Calculated properties

When holes in half-Heusler TmNiSb is calculated with DFT-HSE06, the highest power factor over relaxation time (300 K) is 9.0 ×10¹⁰ W/(m K² s), the highest power factor over relaxation time (600 K) is 24 ×10¹⁰ W/(m K² s) and the highest power factor over relaxation time (900 K) is 41 ×10¹⁰ W/(m K² s).